Calculated properties

Calculations on C<sub>6</sub>H<sub>4</sub>N<sub>2</sub>S<sub>2</sub> (No. 14) with HSE06 hybrid DFT yield a calculated band gap of 3.39 eV.